Simulation summary

Compound & Symmetry & System & Functional & Result \\
\hline
Pa$_{2}$InSb$_{3}$ & P-4m2 & - & r2SCAN+rVV10 & resistivity times mean free path along worst axis 61.6 ×10⁻¹⁶ Ω m² \\
(010) V$_{9}$S$_{8}$ surface & P1 & outermost layer 2 S, subsurface V, from the bulk band edges & r2SCAN & surface ionization energy 5.08 eV \\
Cs$_{2}$LiTlBr$_{6}$ & Fm-3m & - & r2SCAN+rVV10 & field gradient Vzz (Cs) 0.00 ×10²¹ V/m²; field gradient Vzz (Li) 0.00 ×10²¹ V/m²; field gradient Vzz (Tl) 0.00 ×10²¹ V/m²; field gradient Vzz (Br) 31.1 ×10²¹ V/m²; field gradient's asymmetry (Br) 0.00; quadrupole coupling size (Br) 232 MHz \\
Ti$_{2}$Pd$_{2}$Au$_{3}$ & C2/m & - & r2SCAN & electrons per atom (filled shells, Ti 3d) 2.8; band centre from the Fermi level (filled shells, Ti 3d) -2.37 eV; electrons per atom (filled shells, Pd 4d) 9.3; band centre from the Fermi level (filled shells, Pd 4d) -3.46 eV; electrons per atom (filled shells, Au 5d) 9.6; band centre from the Fermi level (filled shells, Au 5d) -5.29 eV \\